DFT results

Within PBEsol+DMFT, Ni3Fe2Mn2 [R3m, No. 160] (at 15 gigapascals) is found to have a theoretical electronic band gap of 0.00 eV.
Pt2Ni2V [C2/m, No. 12] was studied in DFT (r2SCAN), where its μ_V equals -0.30 μB, its μ_Ni equals 0.51 μB and its μ_Pt equals 0.09 μB.
Within DFT (r2SCAN), LaSi10 [P63/mmc, No. 194] is found to have an imaginary part of the interband dielectric function at 3 eV of 27 and an imaginary part of the interband dielectric function at 5 eV of 8.9.
Within DFT (r2SCAN), TcKCsF6 [P-31c, No. 163] is found to have an average net Bader charge per Cs atom of 0.95 e, an average net Bader charge per K atom of 0.91 e, an average net Bader charge per Tc atom of 2.41 e and an average net Bader charge per F atom of -0.71 e.